Computed values

SrAu10Ga2 (#69) was studied in r2SCAN, where its R at λ = 450 nm equals 64 %, its R at λ = 550 nm equals 74 %, its R at λ = 633 nm equals 75 % and its R at λ = 650 nm equals 75 %.
A neutral Mn vacancy in Co2MnSi (P4/mmm) (Mn-rich) was studied in r2SCAN, where its defect formation enthalpy ΔHf equals 3.02 eV.
Within DD-RSH-CAM, hydrogen in an interstitial position in MgCdSe2 (#156) is found to have a (-/+) transition level above the valence band of 2.20 eV and a (-/+) transition level below the conduction band of 0.89 eV.
Within r2SCAN+rVV10, CdMoTeO6 (#113) is found to have a slope of Eg versus pressure of -48.0 meV/GPa, a theoretical volume deformation potential of the band gap aV of 3.09 eV, a theoretical volume deformation potential of the minimum direct band gap of 2.61 eV and a K of 64.3 GPa.